Simulation summary

Calculations on Co3 Mn4 in I4/mmm, no. 139 (double counting: fixed, bands: pbesol, kelvin: 600) with PBEsol+DMFT at 600 K with a fixed double counting yield a magnetic-ion PDOS normalized to the total DOS at the poorer DMFT gap edge (0 when the gap is absent or determined by a wide band) of 0.00 %.
With PBEsol+DMFT at 600 K with J = 0 eV and a fixed double counting, we obtain for Co3 Pd2 V1 in P-62m, no. 189 (j: 0.0, double counting: fixed, bands: pbesol, kelvin: 600) a magnetic-ion PDOS normalized to the total DOS at the poorer DMFT gap edge (0 when the gap is absent or determined by a wide band) of 0.00 %.
With r²SCAN+DMFT at 600 K with a fixed double counting, we obtain for L10 MnGa in P4/mmm a magnetic-ion PDOS normalized to the total DOS at the poorer DMFT gap edge (0 when the gap is absent or determined by a wide band) of 0.00 % and a DMFT average long-lived local moment per Mn atom of 2.85 μ_B.
Calculations on Fe15 Mn2 Sc2 in R-3m, no. 166 (double counting: fixed, bands: pbesol, kelvin: 600) with PBEsol+DMFT at 600 K with a fixed double counting yield a magnetic-ion PDOS normalized to the total DOS at the poorer DMFT gap edge (0 when the gap is absent or determined by a wide band) of 0.00 % and a DMFT average long-lived local moment per Mn atom of 3.20 μ_B.